First-principles data

[DFT (r2SCAN)] Be2WNb4Si (I4/mcm, #140): net magnetic moment per formula unit = 0.00 μB
[TM] MnTiBa2Se6 (P-3m1, #164) (remark: other calculations of this phase find no net moment): net magnetic moment per formula unit = 2.85 μB
[mBEEF] MnCs2F6 (P-3m1, #164) (remark: another spin order may be lower): net magnetic moment per formula unit = 3.00 μB
[r2SCAN+U+rVV10] 2H-NiSrO3: net magnetic moment per formula unit = 0.00 μB
[r2SCAN+D4] NbTeSeI2 (P-1, #2): net magnetic moment per formula unit = 0.00 μB
[DFT (r2SCAN)] Zn2Cu4VTi (P4/mmm, #123): net magnetic moment per formula unit = 0.00 μB
[r2SCAN+rVV10] FeCaSrBaO5 (Imm2, #44) (remark: another spin order may be lower): net magnetic moment per formula unit = 2.70 μB
[MS0] AlCoNbLi (P42/mmc, #131) (remark: another spin order may be lower): net magnetic moment per formula unit = 0.70 μB
[DFT (r2SCAN)] VGe2 (P6222, #180): net magnetic moment per formula unit = 0.41 μB
[r2SCAN+rVV10] PtBiS (C2/c, #15): net magnetic moment per formula unit = 0.00 μB
[r2SCAN+rVV10] GaPtIrFe (F-43m, #216) (remark: another spin order may be lower): net magnetic moment per formula unit = 3.69 μB
[r2SCAN+U] AlFe2O4 (I-4m2, #119): net magnetic moment per formula unit = 0.00 μB
[r2SCAN+rVV10] ScCsCl4 (P-62m, #189): net magnetic moment per formula unit = 0.00 μB
[DFT (r2SCAN)] Cr3Ti2Zr2N7 (R3m, #160) (remark: another spin order may be lower): net magnetic moment per formula unit = 7.18 μB
[r2SCAN+rVV10] ZnAg2NaBr6 (C2/c, #15): net magnetic moment per formula unit = 1.0 μB
[SCAN] Fe4WV (F-43m, #216) (remark: another spin order may be lower): net magnetic moment per formula unit = 9.35 μB
[DFT (r2SCAN)] ZrVAl (P4mm): net magnetic moment per formula unit = 0.2 μB
[hybrid DFT (HSE06)] CuNiPd (I4mm, #107) (remark: doubtful: the cells may be in different spin or electronic states, so their differences needn't come from the stated change): net magnetic moment per formula unit = 1.36 μB
[r2SCAN+U] Ti7Mg2O15 (P21/m, #11): net magnetic moment per formula unit = 2.00 μB
[DFT (r2SCAN)] Nb3Pd (Cmmm): net magnetic moment per formula unit = 0.00 μB
[DFT (r2SCAN)] AuCsO2 (Pmmm, #47): net magnetic moment per formula unit = 0.00 μB
[DFT (r2SCAN)] Cd2Pd2Ba (P4/nmm, #129): net magnetic moment per formula unit = 0.00 μB
[DFT (r2SCAN)] Cd2Ca (Fd-3m, #227): net magnetic moment per formula unit = 0.00 μB
[DFT (PBE)] RuLiAs (P4/nmm, #129): net magnetic moment per formula unit = 0.00 μB
[DFT (PBEsol)] MnSb4 (Fmmm, #69): net magnetic moment per formula unit = 0.00 μB
[r2SCAN+D4] P2H6SSe (R3m, #160): net magnetic moment per formula unit = 0.00 μB
[DFT (PBE)] AuYH2 (P3m1, #156): net magnetic moment per formula unit = 0.00 μB
[PBE+U] Mn6Na5O12 (P1, #1) (remark: another spin order may be lower): net magnetic moment per formula unit = 15.00 μB
[DFT (r2SCAN)] FeBaIO6 (P312, #149): net magnetic moment per formula unit = 0.00 μB
[DFT (r2SCAN)] Na5Co2S5 (I4mm): net magnetic moment per formula unit = 0.00 μB
[r2SCAN+rVV10] SrPuO8Te2 (C2/m, #12): net magnetic moment per formula unit = 2.00 μB
[DFT (r2SCAN)] Ga4Co3Mn (P4/mmm, #123): net magnetic moment per formula unit = 2.17 μB